Computed values

Formula & Space group & Theory & Result \\
\hline
Y3MgAg & Cmcm & r²SCAN & worst-axis ρ$_{0λ}$ 37.3 ×10⁻¹⁶ Ω m²; spin polarization of the current -22 % \\
Nb$_{4}$RhC$_{2}$ & Cmcm & r²SCAN & worst-axis ρ$_{0λ}$ 27.3 ×10⁻¹⁶ Ω m² \\
Pt$_{2}$ZrGa & P6$_{3}$/mmc & r²SCAN & worst-axis ρ$_{0λ}$ 21.2 ×10⁻¹⁶ Ω m² \\
SrIr$_{2}$Al$_{10}$ & Cmcm & r²SCAN & worst-axis ρ$_{0λ}$ 45.7 ×10⁻¹⁶ Ω m² \\
CaAg$_{2}$Al$_{3}$ & P6/mmm & r²SCAN & worst-axis ρ$_{0λ}$ 16.5 ×10⁻¹⁶ Ω m² \\
V$_{3}$Cr$_{2}$Ga & P4/mmm & r²SCAN & worst-axis ρ$_{0λ}$ 167 ×10⁻¹⁶ Ω m² \\
La2Ag3AuZn4 & P-4m2 & r²SCAN & worst-axis ρ$_{0λ}$ 25.7 ×10⁻¹⁶ Ω m² \\
SrLa$_{2}$Au$_{6}$ & P6/mmm & r²SCAN & worst-axis ρ$_{0λ}$ 20.2 ×10⁻¹⁶ Ω m² \\
Hf2Ti4Sn3C3 & C2/c & r²SCAN & worst-axis ρ$_{0λ}$ 29.0 ×10⁻¹⁶ Ω m² \\
Cs$_{2}$ScU$_{3}$O$_{12}$ & R-3m & r²SCAN & worst-axis ρ$_{0λ}$ 97.2 ×10⁻¹⁶ Ω m² \\
Ca8Ag2Ga & Cm & r²SCAN & worst-axis ρ$_{0λ}$ 51.1 ×10⁻¹⁶ Ω m²; spin polarization of the current 27 % \\
BaAu2Al4 & Pnma & r²SCAN & worst-axis ρ$_{0λ}$ 62.1 ×10⁻¹⁶ Ω m² \\
Pd$_{8}$BAs$_{2}$ & C2/m & r²SCAN & worst-axis ρ$_{0λ}$ 21.5 ×10⁻¹⁶ Ω m² \\
Ca$_{2}$MgNi$_{4}$As$_{3}$ & P-4m2 & r²SCAN & worst-axis ρ$_{0λ}$ 16.3 ×10⁻¹⁶ Ω m² \\
FeMo2Te4 & P1 & r²SCAN+rVV10 & worst-axis ρ$_{0λ}$ 256 ×10⁻¹⁶ Ω m²; spin polarization of the current 26 % \\
YRh$_{2}$Sn$_{4}$ & Pnma & r²SCAN & worst-axis ρ$_{0λ}$ 117 ×10⁻¹⁶ Ω m² \\